Crystal & Space group & System & experimental value & Method & Result \\
\hline
CaPb2Hf3O9 & Cmmm & at a pressure of 1.5 GPa & - & evGW@r2SCAN & computed energy gap 3.88 eV \\
SrPdSn3 & I4mm & Zr atom occupying a Sr lattice site, on 1 of 5 sublattice sites & - & r2SCAN & electronic DOS in a window of about ±0.4 eV centered on the Fermi energy 0.359 states/eV per atom \\
YOF (yttrium oxyfluoride) & Pnma & - & - & r2SCAN & elastic stiffness C44 59.4 GPa; elastic stiffness C55 58.4 GPa; elastic stiffness C66 114 GPa \\
SnLaBiPbO6 & R3 & - & - & PBEsol & electron band mass 0.74 m_0 \\
GeSi2N4 & P6_3/m & - & - & r2SCAN & E_f -0.89 eV atom⁻¹ \\
CaAu2ZnGa & I-4m2 & - & - & r2SCAN & K0 80 GPa \\
Ca2MgAl2Si3O12 & P1 & - & - & r2SCAN & bulk-to-shear modulus ratio 1.63; speed of sound (longitudinal) 8.51 km/s; vt 4.94 km/s; average sound velocity 5.49 km/s; Debye temp. 741 K; minimum lattice thermal conductivity 2.1 W/(m K) \\
diamond cubic Si & Fd-3m & S on Si's site next to Se on Si's site & - & HSE06 & pairing energy for Fermi level at the valence band maximum (> 0 is attractive) 0.97 eV; pairing energy for Fermi level in the middle of the gap (> 0 is attractive) 2.05 eV; pairing energy for Fermi level at the conduction band minimum (> 0 is attractive) 2.08 eV; pairing energy for neutral defects (> 0 is attractive) 2.08 eV \\
La2SnS4 & I-42d & - & - & r2SCAN+rVV10 & theoretical density 5.24 g/cm³; cohesive energy per atom 5.38 eV atom⁻¹ \\
Ca3Ni2Rh2As4 & P-3m1 & - & - & r2SCAN & absorption cross section per particle volume (C_abs/V) for a small sphere immersed in water, 400 to 700 nm 25 μm²/μm³; absorption cross section per particle volume (C_abs/V) for a small sphere immersed in water, 700 to 1350 nm 8.9 μm²/μm³ \\
ZnGa2SiAs3P & Cm & - & - & HSE06 & theoretical density 4.690 g/cm³; nearest-neighbor distance averaged over all atoms 2.348 Å; lattice parameter along the a axis 7.920 Å; unit-cell parameter b 7.923 Å; unit-cell edge length c 6.774 Å; cell angle beta (conventional cell) 125.5 deg \\
Cu2Cd0.5Zn0.5GeTe4 & I-42m & chemically disordered alloy & - & r2SCAN+rVV10 & mean first-shell distance R for Cd–Te pairs 2.82 Å; mean first-shell distance R for Zn–Te pairs 2.66 Å \\
Al2O3 (alumina) & Pm & - & - & r2SCAN & hole effective mass at 13 degrees from the crystallographic a direction 7.5 m_0; hole effective mass along the b axis 7.8 m_0; mh* (13° from c*) 11 m_0 \\
TeSe & I4/mmm & - & Se0.5Te0.5 (alloy, P3121): optical gap 0.75 eV (approximate, nominal composition, optical absorption) & HSE06 & computed band gap including spin-orbit coupling 0.00 eV \\
Pd3Tl2S2 & R-3m & - & - & PBEsol + spin-orbit coupling & median phonon energy weighted by contribution to the resistivity at 77 K 8.2 meV \\
MgHgNiF6 & P-31c & - & - & r2SCAN+U & ΔE to next VB (same spin) 0.00 eV \\
K2HgSnI4 & C2/m & - & - & r2SCAN+rVV10 & energy separation ΔE to the next valence band 0.41 eV \\
RbEu(SO4)2 & C2/c & absolute temperature 600 K & - & r2SCAN & intragrain lattice thermal conductivity along a for a grain size of 100 nm 0.44 W/(m K); b-axis lattice thermal conductivity of a single 100 nm grain 0.93 W/(m K); c-axis lattice thermal conductivity of a single 100 nm grain 0.87 W/(m K) \\
Fe2AlSi & Fm-3m & - & - & r2SCAN & shortest Fe–Al distance 2.40 Å; shortest Fe–Si distance 2.40 Å \\
Ba4NiRe2O12 & R-3m & - & - & r2SCAN+U shifted to the HSE06 gap & refractive index perpendicular to the c axis at 589 nm 2.41; refractive index n in the crystallographic c direction at λ = 589 nm 2.38 \\
Y6Rh2C & P2_1/c & - & - & r2SCAN & density of states at the Fermi energy 0.65 per eV per atom \\
GeSeS2 & P2_12_12_1 & (102) facet & - & r2SCAN & E_surf 0.29 J/m² \\
Am2Nb2O7 & Cmc2_1 & - & - & r2SCAN & ħω_p 1.20 eV; √⟨v_F²⟩ 1.10 ×10⁵ m/s; product of resistivity and mean free path 59.8 ×10⁻¹⁶ Ω m²; ħω_p,min 0.16 eV; largest principal plasma frequency 1.95 eV; ρλ product along the best axis 31.9 ×10⁻¹⁶ Ω m² \\
Mn2GaCrS4 & P-3m1 & - & - & r2SCAN & volume 19.9 Å3/atom \\
YMg4Ag & Pmma & - & - & r2SCAN & shortest Mg–Ag distance 2.70 Å; shortest Y–Ag distance 3.07 Å \\
Tl3DySc2S6 & C2/m & - & - & r2SCAN & E_f -1.63 eV atom⁻¹ \\
GaAl3SbAs3 & P3m1 & (0001) biaxial strain, ε = +2.4% & - & HSE06 & (0001) out-of-plane strain -0.965 % \\
TiRuCN & R3m & - & - & SevenNet-0 (machine-learned potential) & lowest zone-centre optic mode frequency (negative when imaginary) 40.18 1/cm \\
Ir3Ga4 & R-3m & - & - & r2SCAN & absorption cross section per particle volume (C_abs/V) for a small sphere immersed in water, 400 to 700 nm 19 μm²/μm³; absorption cross section per particle volume (C_abs/V) for a small sphere immersed in water, 700 to 1350 nm 6.5 μm²/μm³ \\
SrFeAgP & P4/nmm & - & - & r2SCAN & number of 3d electrons per iron atom in filled states 6.8; occupied Fe 3d band center relative to the Fermi level -2.92 eV; number of 4d electrons per silver atom in filled states 9.9; occupied Ag 4d band center relative to the Fermi level -4.95 eV; number of 3p electrons per phosphorus atom in filled states 4.3; occupied P 3p band center relative to the Fermi level -4.08 eV \\
MnPdAs & P21/m & - & - & r2SCAN & ħω_p 2.77 eV; √⟨v_F²⟩ 3.10 ×10⁵ m/s; product of resistivity and mean free path 22.1 ×10⁻¹⁶ Ω m²; ħω_p,min 1.93 eV; largest principal plasma frequency 3.68 eV; ρλ product along the best axis 13.1 ×10⁻¹⁶ Ω m² \\
La4PdTe3 & P2/c & - & - & r2SCAN+rVV10 & avg. Bader charge (La) 1.51 e; avg. Bader charge (Pd) -1.86 e; avg. Bader charge (Te) -1.40 e \\